SrCa2Sb2 [P-3m1] / r2SCAN+rVV10 / formation energy relative to the convex hull 0.0 meV/atom / energy of cohesion 3.64 eV/atom / theoretical density 3.80 g/cc / formation energy with SOC -1.244 eV/atom
Y₆Pd₂Ag [Immm] / DFT-r2SCAN / mean Bader basin volume V_Bader of Y 22.1 Å³ / mean Bader basin volume V_Bader of Pd 31.8 Å³ / mean Bader basin volume V_Bader of Ag 40.6 Å³